Computed values

At the r2SCAN+SOC level, conduction-band electrons in cubic Y₄C₃ (I-43d) (remark: The undoped crystal's own electrons and holes change the coefficient by 10 μV/K or more up to 10¹⁸ per cm³ at 900 K, and the second set's often at heavier doping and lower temperature too. Those values hang on the gap, and on giving electrons and holes the same relaxation time. r2SCAN usually makes a gap too narrow. HSE06 gives these bands a gap of 1.13 eV) shows a maximum PF/τ at room temperature of 7.0 ×10¹⁰ W/(m K² s), a maximum PF/τ at 600 K of 18 ×10¹⁰ W/(m K² s) and a maximum PF/τ at 900 K of 30 ×10¹⁰ W/(m K² s). According to r2SCAN+SOC, conduction-band electrons in rhombohedral ScBiS₃ (R3c) (remark: The undoped crystal's own electrons and holes change the coefficient by 10 μV/K or more up to 10¹⁸ per cm³ at 900 K, and the second set's often at heavier doping and lower temperature too. Those values hang on the gap, and on giving electrons and holes the same relaxation time. r2SCAN usually makes a gap too narrow. HSE06 gives these bands a gap of 1.61 eV) has a peak τ-scaled power factor σS²/τ at room temperature under the constraint abs(S) ≥ 100 μV K⁻¹ of 5.1 ×10¹⁰ W/(m K² s). According to r2SCAN+SOC, holes in Sr3Ca2Si2N6 (C2/c) has a maximum PF/τ at room temperature of 6.8 ×10¹⁰ W/(m K² s), a maximum PF/τ at 600 K of 16 ×10¹⁰ W/(m K² s) and a maximum PF/τ at 900 K of 20 ×10¹⁰ W/(m K² s). According to r2SCAN+SOC, conduction-band electrons in monoclinic ZnHg₂Se₃ (Cc) (remark: The undoped crystal's own electrons and holes change the coefficient by 10 μV/K or more up to 10¹⁸ per cm³ at 600 K and up to 10¹⁹ at 900 K, and the second set's often at heavier doping and lower temperature too. Those values hang on the gap, and on giving electrons and holes the same relaxation time. r2SCAN usually makes a gap too narrow. HSE06 gives these bands a gap of 0.47 eV) has a maximum PF/τ at room temperature of 0.50 ×10¹⁰ W/(m K² s), a maximum PF/τ at 600 K of 1.8 ×10¹⁰ W/(m K² s) and a maximum PF/τ at 900 K of 3.7 ×10¹⁰ W/(m K² s). At the HSE06+SOC level, p-type transport in monoclinic WNa₃KO₅ (C2/m) (remark: The holes are so heavy that they may hop rather than move in bands, which the calculation assumes) shows a maximum PF/τ at room temperature of 9.6 ×10¹⁰ W/(m K² s), a maximum PF/τ at 600 K of 10 ×10¹⁰ W/(m K² s) and a maximum PF/τ at 900 K of 10 ×10¹⁰ W/(m K² s). At the r2SCAN+SOC level, conduction-band electrons in orthorhombic ZrInCuSe₃ (Cmcm) (remark: The undoped crystal's own electrons and holes change the coefficient by 10 μV/K or more up to 10¹⁹ per cm³ at 600 K and up to 10²⁰ at 900 K, and the second set's often at heavier doping and lower temperature too. Those values hang on the gap, and on giving electrons and holes the same relaxation time. r2SCAN usually makes a gap too narrow. HSE06 gives these bands a gap of 0.78 eV) shows a maximum PF/τ at room temperature of 18 ×10¹⁰ W/(m K² s), a maximum PF/τ at 600 K of 34 ×10¹⁰ W/(m K² s) and a maximum PF/τ at 900 K of 47 ×10¹⁰ W/(m K² s). According to r2SCAN+SOC, p-type transport in monoclinic BiN₂F₃ (P2₁/m) has a maximum PF/τ at room temperature of 13 ×10¹⁰ W/(m K² s), a maximum PF/τ at 600 K of 19 ×10¹⁰ W/(m K² s) and a maximum PF/τ at 900 K of 25 ×10¹⁰ W/(m K² s). According to HSE06+SOC, p-type transport in monoclinic NbScMg₂N₄ (P2/m) has a maximum PF/τ at room temperature of 16 ×10¹⁰ W/(m K² s), a maximum PF/τ at 600 K of 45 ×10¹⁰ W/(m K² s) and a maximum PF/τ at 900 K of 75 ×10¹⁰ W/(m K² s). At the r2SCAN+SOC level, electrons in Sn2Te5 (C2/m) (remark: The undoped crystal's own electrons and holes change the coefficient by 10 μV/K or more up to 10¹⁸ per cm³ at 300 K, up to 10¹⁹ at 600 K and up to 10²⁰ at 900 K, and the second set's often at heavier doping and lower temperature too. Those values, of which some even have their sign reversed, hang on the gap, and on giving electrons and holes the same relaxation time. r2SCAN usually makes a gap too narrow. HSE06 gives these bands a gap of 0.32 eV) shows a peak τ-scaled power factor σS²/τ at room temperature under the constraint abs(S) ≥ 100 μV K⁻¹ of 2.1 ×10¹⁰ W/(m K² s). At the r2SCAN+SOC level, p-type transport in triclinic CaPO₃F·2H₂O (P-1) (remark: The holes are so heavy that they may hop rather than move in bands, which the calculation assumes) shows a maximum PF/τ at room temperature of 8.2 ×10¹⁰ W/(m K² s), a maximum PF/τ at 600 K of 8.1 ×10¹⁰ W/(m K² s) and a maximum PF/τ at 900 K of 7.8 ×10¹⁰ W/(m K² s). At the HSE06+SOC level, conduction-band electrons in double perovskite WMgLaNaO₆ (C2/m) shows a maximum PF/τ at room temperature of 6.7 ×10¹⁰ W/(m K² s), a maximum PF/τ at 600 K of 13 ×10¹⁰ W/(m K² s) and a maximum PF/τ at 900 K of 17 ×10¹⁰ W/(m K² s). According to HSE06+SOC, conduction-band electrons in triclinic C₉H₆O₇Sr (P-1) (remark: The electrons are so heavy that they may hop rather than move in bands, which the calculation assumes) has a maximum PF/τ at room temperature of 2.6 ×10¹⁰ W/(m K² s), a maximum PF/τ at 600 K of 2.0 ×10¹⁰ W/(m K² s) and a maximum PF/τ at 900 K of 1.5 ×10¹⁰ W/(m K² s). At the r2SCAN+SOC level, p-type transport in monoclinic HgCu₂SiTeS₃ (Cm) (remark: The undoped crystal's own electrons and holes change the coefficient by 10 μV/K or more up to 10¹⁸ per cm³ at 600 K and up to 10¹⁹ at 900 K, and the second set's often at heavier doping and lower temperature too. Those values, of which some even have their sign reversed, hang on the gap, and on giving electrons and holes the same relaxation time. r2SCAN usually makes a gap too narrow. HSE06 gives these bands a gap of 1.21 eV) shows a maximum PF/τ at room temperature of 18 ×10¹⁰ W/(m K² s), a maximum PF/τ at 600 K of 43 ×10¹⁰ W/(m K² s) and a maximum PF/τ at 900 K of 61 ×10¹⁰ W/(m K² s). According to r2SCAN+SOC, p-type transport in triclinic BaPdI₄O₁₂ (P1) (remark: The holes are so heavy that they may hop rather than move in bands, which the calculation assumes) has a maximum PF/τ at room temperature of 4.0 ×10¹⁰ W/(m K² s), a maximum PF/τ at 600 K of 3.3 ×10¹⁰ W/(m K² s) and a maximum PF/τ at 900 K of 2.5 ×10¹⁰ W/(m K² s). According to r2SCAN+SOC, p-type transport in orthorhombic NiNbTe₅ (Cmcm) (remark: The undoped crystal's own electrons and holes change the coefficient by 10 μV/K or more up to 10²¹ per cm³ at 300 K, up to 10²¹ at 600 K and up to 10²¹ at 900 K, and the second set's often at heavier doping and lower temperature too. Those values, of which some even have their sign reversed, hang on the overlap, and on giving electrons and holes the same relaxation time. r2SCAN can close a real gap. HSE06 gives these bands no gap) has a maximum PF/τ at 900 K of 9.5e-05 ×10¹⁰ W/(m K² s). At the HSE06 level, conduction-band electrons in rhombohedral HoTlS₂ (R-3m) shows a maximum PF/τ at room temperature of 14 ×10¹⁰ W/(m K² s), a maximum PF/τ at 600 K of 38 ×10¹⁰ W/(m K² s) and a maximum PF/τ at 900 K of 72 ×10¹⁰ W/(m K² s). According to r2SCAN+SOC, holes in chalcopyrite BeSiAs2 (I-42d) has a peak τ-scaled power factor σS²/τ at room temperature under the constraint abs(S) ≥ 100 μV K⁻¹ of 8.1 ×10¹⁰ W/(m K² s) and a peak τ-scaled power factor σS²/τ at 600 K under the constraint abs(S) ≥ 100 μV K⁻¹ of 33 ×10¹⁰ W/(m K² s). At the r2SCAN+SOC level, p-type transport in tetragonal Cu₂AgSbS₄ (I-42m) (remark: The undoped crystal's own electrons and holes change the coefficient by 10 μV/K or more up to 10¹⁹ per cm³ at 300 K, up to 10²⁰ at 600 K and up to 10²⁰ at 900 K, and the second set's often at heavier doping and lower temperature too. Those values, of which some even have their sign reversed, hang on the gap, and on giving electrons and holes the same relaxation time. r2SCAN usually makes a gap too narrow. HSE06 gives these bands a gap of 0.72 eV) shows a peak τ-scaled power factor σS²/τ at room temperature under the constraint abs(S) ≥ 100 μV K⁻¹ of 14 ×10¹⁰ W/(m K² s). At the r2SCAN+SOC level, holes in Ba2ZnS3 (Pnma) shows a maximum PF/τ at room temperature of 6.2 ×10¹⁰ W/(m K² s), a maximum PF/τ at 600 K of 11 ×10¹⁰ W/(m K² s) and a maximum PF/τ at 900 K of 15 ×10¹⁰ W/(m K² s). At the r2SCAN+SOC level, p-type transport in rhombohedral BiKSe₂ (R-3m) (remark: The undoped crystal's own electrons and holes change the coefficient by 10 μV/K or more up to 10¹⁹ per cm³ at 900 K, and the second set's often at heavier doping and lower temperature too. Those values, of which some even have their sign reversed, hang on the gap, and on giving electrons and holes the same relaxation time. r2SCAN usually makes a gap too narrow. HSE06 gives these bands a gap of 1.17 eV) shows a maximum PF/τ at room temperature of 50 ×10¹⁰ W/(m K² s), a maximum PF/τ at 600 K of 75 ×10¹⁰ W/(m K² s) and a maximum PF/τ at 900 K of 81 ×10¹⁰ W/(m K² s). At the r2SCAN+SOC level, p-type transport in euclase (BeAlSiO₅H) shows a maximum PF/τ at room temperature of 17 ×10¹⁰ W/(m K² s), a maximum PF/τ at 600 K of 26 ×10¹⁰ W/(m K² s) and a maximum PF/τ at 900 K of 28 ×10¹⁰ W/(m K² s). At the HSE06+SOC level, conduction-band electrons in high-temperature BaSiO₃ shows a maximum PF/τ at room temperature of 2.7 ×10¹⁰ W/(m K² s), a maximum PF/τ at 600 K of 7.7 ×10¹⁰ W/(m K² s) and a maximum PF/τ at 900 K of 14 ×10¹⁰ W/(m K² s). According to r2SCAN+SOC, p-type transport in orthorhombic GeB₄O₇ (Pmn2₁) has a maximum PF/τ at room temperature of 7.8 ×10¹⁰ W/(m K² s), a maximum PF/τ at 600 K of 26 ×10¹⁰ W/(m K² s) and a maximum PF/τ at 900 K of 40 ×10¹⁰ W/(m K² s). At the r2SCAN+SOC level, p-type transport in monoclinic Rb₃CoC₆N₆ (P2₁/c) (remark: The holes are so heavy that they may hop rather than move in bands, which the calculation assumes) shows a maximum PF/τ at room temperature of 1.0 ×10¹⁰ W/(m K² s), a maximum PF/τ at 600 K of 1.2 ×10¹⁰ W/(m K² s) and a maximum PF/τ at 900 K of 1.0 ×10¹⁰ W/(m K² s). According to r2SCAN+SOC, conduction-band electrons in triclinic BaPF₇ (P-1) has a maximum PF/τ at room temperature of 3.3 ×10¹⁰ W/(m K² s), a maximum PF/τ at 600 K of 9.1 ×10¹⁰ W/(m K² s) and a maximum PF/τ at 900 K of 16 ×10¹⁰ W/(m K² s). At the r2SCAN+SOC level, holes in Ga2TeSe4 (I4/m) shows a maximum PF/τ at room temperature of 11 ×10¹⁰ W/(m K² s), a maximum PF/τ at 600 K of 33 ×10¹⁰ W/(m K² s) and a maximum PF/τ at 900 K of 47 ×10¹⁰ W/(m K² s). According to r2SCAN+SOC, electrons in YZn3N3 (P63/mmc) has a maximum PF/τ at room temperature of 1.6 ×10¹⁰ W/(m K² s), a maximum PF/τ at 600 K of 4.4 ×10¹⁰ W/(m K² s) and a maximum PF/τ at 900 K of 8.1 ×10¹⁰ W/(m K² s). According to HSE06+SOC, electrons in YCuSnS3 (P21/m) has a peak τ-scaled power factor σS²/τ at room temperature under the constraint abs(S) ≥ 100 μV K⁻¹ of 10 ×10¹⁰ W/(m K² s). At the r2SCAN+SOC level, p-type transport in orthorhombic InP₄N₇ (Pmn2₁) shows a maximum PF/τ at room temperature of 13 ×10¹⁰ W/(m K² s), a maximum PF/τ at 600 K of 27 ×10¹⁰ W/(m K² s) and a maximum PF/τ at 900 K of 34 ×10¹⁰ W/(m K² s). According to r2SCAN+SOC, p-type transport in tetragonal BaP₂F₁₂ (P-4m2) (remark: The holes are so heavy that they may hop rather than move in bands, which the calculation assumes) has a maximum PF/τ at room temperature of 8.9 ×10¹⁰ W/(m K² s), a maximum PF/τ at 600 K of 6.9 ×10¹⁰ W/(m K² s) and a maximum PF/τ at 900 K of 5.4 ×10¹⁰ W/(m K² s). According to HSE06+SOC, p-type transport in tetragonal GaMg₂AgTe₄ (I-42m) has a maximum PF/τ at room temperature of 6.7 ×10¹⁰ W/(m K² s), a maximum PF/τ at 600 K of 19 ×10¹⁰ W/(m K² s) and a maximum PF/τ at 900 K of 31 ×10¹⁰ W/(m K² s). According to HSE06+SOC, conduction-band electrons in rhombohedral MgCa₄Se₅ (R-3m) has a maximum PF/τ at room temperature of 9.9 ×10¹⁰ W/(m K² s), a maximum PF/τ at 600 K of 23 ×10¹⁰ W/(m K² s) and a maximum PF/τ at 900 K of 36 ×10¹⁰ W/(m K² s).